Computed values

formula & space group & method & μ$_{e}$ (AMSET, 900 K) [cm2/V·s] & n-type PF_max at 900 K calculated with AMSET [μW/(cm K²)] & AMSET-predicted Seebeck coefficient α at 900 K for 10¹⁹ cm⁻³ electron doping [μV/K] & peak dimensionless figure of merit for electron carriers at 900 K with an assumed phonon thermal conductivity κ$_{ph}$ & second-best-axis μ$_{n}$ at 900 K computed with AMSET [cm2/V·s] & polar optical phonon scattering rate of electrons in the pure crystal at 900 K [per ps] \\
\hline
CdMgO$_{2}$ & R$\bar{3}$m, #166 & AMSET without the carriers' screening of phonons (r2SCAN's bands fitted to HSE06's, with spin-orbit coupling) & 18 & 2.5 & -254 & 0.18 & 17 & 333.8 \\